Simulation summary

orthorhombic ScAlSe3 in Ama2 | r2SCAN | me* 0.95 m_0
Al3BO6 in P-1 | r2SCAN | bulk modulus K 215 GPa
hcp Y in P63/mmc | PBE | density of electronic states g(E) within roughly 0.2 eV on either side of the Fermi level 1.944 states/eV per atom | Fermi velocity averaged over the Fermi surface 2.595 10⁵ m/s | ħω_p (directional average) 3.952 eV | free-carrier plasma energy in the ab plane 3.315 eV | free-carrier plasma energy in the c direction 4.989 eV | orientation-averaged ρλ product 10.43 10⁻¹⁶ Ω m²
SiC in Cmmm, +6.75% shear strain between [010] and [100] | PBE+D3(BJ) | bulk modulus K 114 GPa [experiment: SiC (phase not stated): bulk modulus = 230.2 GPa (Birch-Murnaghan fit to 68.4 GPa with K0' = 4, diamond anvil cell compression)]